DFT results

compound	symmetry	theory	result
Zn-Ga-Al compound Zn4Ga4Al	I4/mmm	r2SCAN	magnitude of the Ga quadrupole coupling constant 5.71 MHz; highest Ga NQR frequency 3.16 MHz; EFG tensor eigenvalue Vzz for Al -0.17 ×10²¹ V/m²; Al quadrupolar asymmetry parameter ηQ 0.00; magnitude of the Al quadrupole coupling constant 0.587 MHz; highest Al NQR frequency 0.176 MHz
CaCl2·2H2O	Pbcn	r2SCAN+rVV10	magnitude of the O quadrupole coupling constant 9.09 MHz; highest O NQR frequency 2.51 MHz; EFG tensor eigenvalue Vzz for Cl -2.13 ×10²¹ V/m²; Cl quadrupolar asymmetry parameter ηQ 0.61; magnitude of the Cl quadrupole coupling constant 4.20 MHz; highest Cl NQR frequency 2.23 MHz
K2HF	R-3m	r2SCAN	magnitude of the H quadrupole coupling constant 0.0011 MHz; highest H NQR frequency 0.0009 MHz; EFG tensor eigenvalue Vzz for F -0.24 ×10²¹ V/m²; F quadrupolar asymmetry parameter ηQ 0.00
magnesium scandium chromium sulfide Mg2Sc3CrS8	R-3m	r2SCAN	magnitude of the Sc quadrupole coupling constant 4.60 MHz; highest Sc NQR frequency 0.970 MHz; EFG tensor eigenvalue Vzz for Cr 0.61 ×10²¹ V/m²; Cr quadrupolar asymmetry parameter ηQ 0.00; magnitude of the Cr quadrupole coupling constant 2.22 MHz; highest Cr NQR frequency 1.11 MHz
MgPdZn	Cmcm	r2SCAN	magnitude of the Pd quadrupole coupling constant 66.2 MHz; highest Pd NQR frequency 19.1 MHz; EFG tensor eigenvalue Vzz for Zn -2.71 ×10²¹ V/m²; Zn quadrupolar asymmetry parameter ηQ 0.23; magnitude of the Zn quadrupole coupling constant 7.99 MHz; highest Zn NQR frequency 2.37 MHz
LaPd2Au2Zn	Cmmm	r2SCAN	magnitude of the Pd quadrupole coupling constant 154 MHz; highest Pd NQR frequency 44.0 MHz; EFG tensor eigenvalue Vzz for Zn 6.45 ×10²¹ V/m²; Zn quadrupolar asymmetry parameter ηQ 0.69; magnitude of the Zn quadrupole coupling constant 19.0 MHz; highest Zn NQR frequency 5.30 MHz
Sr-Pt-Zn-Al compound SrPtZn2Al	Imm2	r2SCAN	magnitude of the Al quadrupole coupling constant 6.38 MHz; highest Al NQR frequency 1.91 MHz
TaNiPtCu	I-4m2	r2SCAN	magnitude of the Ni quadrupole coupling constant 14.5 MHz; highest Ni NQR frequency 7.24 MHz; Cu quadrupolar asymmetry parameter ηQ 0.00
Cu-Zn-Ga compound Cu6ZnGa2	C2/m	r2SCAN	magnitude of the Ga quadrupole coupling constant 3.42 MHz; highest Ga NQR frequency 1.93 MHz
La-Y-Cu compound LaY3Cu2	P4/mmm	r2SCAN	magnitude of the Cu quadrupole coupling constant 2.59 MHz; highest Cu NQR frequency 1.30 MHz
sodium palladium sulfide NaPd2S3	P-3m1	r2SCAN	magnitude of the S quadrupole coupling constant 7.90 MHz; highest S NQR frequency 4.22 MHz
barium copper indium sulfide BaCuInS3	Cmcm	r2SCAN	magnitude of the Cu quadrupole coupling constant 10.1 MHz; highest Cu NQR frequency 5.30 MHz; EFG tensor eigenvalue Vzz for In 3.48 ×10²¹ V/m²; In quadrupolar asymmetry parameter ηQ 0.83; magnitude of the In quadrupole coupling constant 65.0 MHz; highest In NQR frequency 10.2 MHz
potassium magnesium gold sulfide K2MgAu4S4	Ibam	r2SCAN	magnitude of the Mg quadrupole coupling constant 6.04 MHz; highest Mg NQR frequency 1.62 MHz; EFG tensor eigenvalue Vzz for S -8.40 ×10²¹ V/m²; S quadrupolar asymmetry parameter ηQ 0.86; magnitude of the S quadrupole coupling constant 14.1 MHz; highest S NQR frequency 7.87 MHz
thorium titanate (ThTi2O6)	C2/c	r2SCAN	magnitude of the Ti quadrupole coupling constant 16.9 MHz; highest Ti NQR frequency 3.38 MHz
calcium aluminum germanide CaAlGe2	P-3m1	r2SCAN	magnitude of the Al quadrupole coupling constant 1.95 MHz; highest Al NQR frequency 0.584 MHz
Zr-Ti-Rh-Zn compound ZrTiRh4Zn2	P4/mmm	r2SCAN	magnitude of the Ti quadrupole coupling constant 1.53 MHz; highest Ti NQR frequency 0.328 MHz; EFG tensor eigenvalue Vzz for Rh 0.56 ×10²¹ V/m²; Rh quadrupolar asymmetry parameter ηQ 0.78
InSnBr2Cl	Imm2	r2SCAN+rVV10	magnitude of the Cl quadrupole coupling constant 23.9 MHz; highest Cl NQR frequency 13.0 MHz
K2ReCl4F2	I4/mmm	r2SCAN+rVV10	magnitude of the Re quadrupole coupling constant 990 MHz; highest Re NQR frequency 297 MHz; EFG tensor eigenvalue Vzz for Cl 12.9 ×10²¹ V/m²; Cl quadrupolar asymmetry parameter ηQ 0.05; magnitude of the Cl quadrupole coupling constant 25.5 MHz; highest Cl NQR frequency 12.8 MHz
Sc6RuGa2	P-62m	r2SCAN	magnitude of the Ga quadrupole coupling constant 36.8 MHz; highest Ga NQR frequency 18.4 MHz
HfSn(BO3)2	R-3	r2SCAN	magnitude of the O quadrupole coupling constant 3.37 MHz; highest O NQR frequency 0.909 MHz
cesium strontium calcium fluoride Cs3Sr2CaF9	P-3m1	r2SCAN	magnitude of the Ca quadrupole coupling constant 0.192 MHz; highest Ca NQR frequency 0.041 MHz
Ti-Pd compound TiPd	P4/mmm	r2SCAN	magnitude of the Pd quadrupole coupling constant 0.955 MHz; highest Pd NQR frequency 0.287 MHz
titanium chromium boride TiCrB4	P6/mmm	r2SCAN	magnitude of the Cr quadrupole coupling constant 11.5 MHz; highest Cr NQR frequency 5.77 MHz; EFG tensor eigenvalue Vzz for B 0.37 ×10²¹ V/m²; B quadrupolar asymmetry parameter ηQ 0.00; magnitude of the B quadrupole coupling constant 0.360 MHz; highest B NQR frequency 0.180 MHz
Ca-Nb-Ru compound CaNbRu	P4/nmm	r2SCAN	magnitude of the Nb quadrupole coupling constant 57.8 MHz; highest Nb NQR frequency 9.63 MHz; EFG tensor eigenvalue Vzz for Ru -2.26 ×10²¹ V/m²; Ru quadrupolar asymmetry parameter ηQ 0.00; magnitude of the Ru quadrupole coupling constant 25.1 MHz; highest Ru NQR frequency 7.53 MHz